Computed values

formula  space group  method  result
Sc₁₂Co₆Bi  Im3̄, cubic  DFT-r2SCAN  intraband plasma frequency 2.10 eV; root mean square (RMS) electron velocity on the Fermi surface 2.91 ×10⁵ m/s; product of resistivity and mean free path 35.7 ×10⁻¹⁶ Ω m²
SrC  C2/m, monoclinic  r2SCAN+rVV10  intraband plasma frequency 3.04 eV; root mean square (RMS) electron velocity on the Fermi surface 4.18 ×10⁵ m/s; product of resistivity and mean free path 23.5 ×10⁻¹⁶ Ω m²; min. plasma freq. 1.25 eV; maximum Drude plasma frequency 3.96 eV; electrical resistivity times electron mean free path (ρ·λ) for transport along the best axis 14.8 ×10⁻¹⁶ Ω m²
Y₅AgZn₄  P4/mmm, tetragonal  DFT-r2SCAN  intraband plasma frequency 3.58 eV; root mean square (RMS) electron velocity on the Fermi surface 3.59 ×10⁵ m/s; product of resistivity and mean free path 15.0 ×10⁻¹⁶ Ω m²; min. plasma freq. 3.12 eV; maximum Drude plasma frequency 3.79 eV; electrical resistivity times electron mean free path (ρ·λ) for transport along the best axis 13.7 ×10⁻¹⁶ Ω m²
ZrTiZnAl  P4mm, tetragonal  DFT-r2SCAN  intraband plasma frequency 3.81 eV; root mean square (RMS) electron velocity on the Fermi surface 4.07 ×10⁵ m/s; product of resistivity and mean free path 14.5 ×10⁻¹⁶ Ω m²; min. plasma freq. 2.47 eV; maximum Drude plasma frequency 4.33 eV; electrical resistivity times electron mean free path (ρ·λ) for transport along the best axis 11.5 ×10⁻¹⁶ Ω m²
RuIr₆Zn  P4/mmm, tetragonal  DFT-r2SCAN  intraband plasma frequency 5.63 eV; root mean square (RMS) electron velocity on the Fermi surface 4.82 ×10⁵ m/s; product of resistivity and mean free path 8.29 ×10⁻¹⁶ Ω m²; min. plasma freq. 4.35 eV; maximum Drude plasma frequency 6.16 eV; electrical resistivity times electron mean free path (ρ·λ) for transport along the best axis 6.88 ×10⁻¹⁶ Ω m²
Li₃Pu₃VS₈  R3̄m, rhombohedral  DFT-r2SCAN  intraband plasma frequency 0.31 eV; root mean square (RMS) electron velocity on the Fermi surface 0.43 ×10⁵ m/s; product of resistivity and mean free path 277 ×10⁻¹⁶ Ω m²; min. plasma freq. 0.09 eV; maximum Drude plasma frequency 0.38 eV; electrical resistivity times electron mean free path (ρ·λ) for transport along the best axis 198 ×10⁻¹⁶ Ω m²
NiAl2  I4/mmm  DFT-r2SCAN  intraband plasma frequency 6.50 eV; root mean square (RMS) electron velocity on the Fermi surface 8.05 ×10⁵ m/s; product of resistivity and mean free path 9.66 ×10⁻¹⁶ Ω m²; min. plasma freq. 5.45 eV; maximum Drude plasma frequency 6.97 eV; electrical resistivity times electron mean free path (ρ·λ) for transport along the best axis 8.35 ×10⁻¹⁶ Ω m²
CaMg₁₁Zn  C2/m, monoclinic  DFT-r2SCAN  intraband plasma frequency 4.81 eV; root mean square (RMS) electron velocity on the Fermi surface 7.32 ×10⁵ m/s; product of resistivity and mean free path 16.6 ×10⁻¹⁶ Ω m²; min. plasma freq. 4.53 eV; maximum Drude plasma frequency 5.31 eV; electrical resistivity times electron mean free path (ρ·λ) for transport along the best axis 14.5 ×10⁻¹⁶ Ω m²
MnPt₆Au  P4/mmm, tetragonal  DFT-r2SCAN  intraband plasma frequency 4.47 eV; root mean square (RMS) electron velocity on the Fermi surface 3.76 ×10⁵ m/s; product of resistivity and mean free path 10.4 ×10⁻¹⁶ Ω m²; min. plasma freq. 4.11 eV; maximum Drude plasma frequency 4.64 eV; electrical resistivity times electron mean free path (ρ·λ) for transport along the best axis 9.81 ×10⁻¹⁶ Ω m²
Y₄HfIr₅  P4/mmm, tetragonal  DFT-r2SCAN  intraband plasma frequency 4.02 eV; root mean square (RMS) electron velocity on the Fermi surface 5.65 ×10⁵ m/s; product of resistivity and mean free path 19.4 ×10⁻¹⁶ Ω m²; min. plasma freq. 3.22 eV; maximum Drude plasma frequency 5.26 eV; electrical resistivity times electron mean free path (ρ·λ) for transport along the best axis 12.9 ×10⁻¹⁶ Ω m²
NbNiIr  P63/mmc  DFT-r2SCAN  intraband plasma frequency 2.71 eV; root mean square (RMS) electron velocity on the Fermi surface 4.45 ×10⁵ m/s; product of resistivity and mean free path 32.5 ×10⁻¹⁶ Ω m²; min. plasma freq. 2.45 eV; maximum Drude plasma frequency 3.17 eV; electrical resistivity times electron mean free path (ρ·λ) for transport along the best axis 22.8 ×10⁻¹⁶ Ω m²
hexagonal close-packed Sm  -  DFT-r2SCAN  intraband plasma frequency 3.31 eV; root mean square (RMS) electron velocity on the Fermi surface 3.49 ×10⁵ m/s; product of resistivity and mean free path 17.0 ×10⁻¹⁶ Ω m²; min. plasma freq. 3.24 eV; maximum Drude plasma frequency 3.34 eV; electrical resistivity times electron mean free path (ρ·λ) for transport along the best axis 16.0 ×10⁻¹⁶ Ω m²
Sr₂Pd₃PtSb₄  P4̄m2, tetragonal  DFT-r2SCAN  intraband plasma frequency 3.97 eV; root mean square (RMS) electron velocity on the Fermi surface 5.67 ×10⁵ m/s; product of resistivity and mean free path 19.5 ×10⁻¹⁶ Ω m²; min. plasma freq. 2.24 eV; maximum Drude plasma frequency 4.59 eV; electrical resistivity times electron mean free path (ρ·λ) for transport along the best axis 15.0 ×10⁻¹⁶ Ω m²
V₂RhPtH  P4/mmm, tetragonal  DFT-r2SCAN  intraband plasma frequency 5.09 eV; root mean square (RMS) electron velocity on the Fermi surface 4.78 ×10⁵ m/s; product of resistivity and mean free path 9.74 ×10⁻¹⁶ Ω m²; min. plasma freq. 4.74 eV; maximum Drude plasma frequency 5.72 eV; electrical resistivity times electron mean free path (ρ·λ) for transport along the best axis 8.89 ×10⁻¹⁶ Ω m²
VIrGa  Cmcm, orthorhombic  DFT-r2SCAN  intraband plasma frequency 3.71 eV; root mean square (RMS) electron velocity on the Fermi surface 3.83 ×10⁵ m/s; product of resistivity and mean free path 14.9 ×10⁻¹⁶ Ω m²; min. plasma freq. 2.40 eV; maximum Drude plasma frequency 4.95 eV; electrical resistivity times electron mean free path (ρ·λ) for transport along the best axis 7.93 ×10⁻¹⁶ Ω m²
SrPd₂GaSb  P4/nmm, tetragonal  DFT-r2SCAN  intraband plasma frequency 4.55 eV; root mean square (RMS) electron velocity on the Fermi surface 5.49 ×10⁵ m/s; product of resistivity and mean free path 14.1 ×10⁻¹⁶ Ω m²; min. plasma freq. 4.27 eV; maximum Drude plasma frequency 4.69 eV; electrical resistivity times electron mean free path (ρ·λ) for transport along the best axis 12.7 ×10⁻¹⁶ Ω m²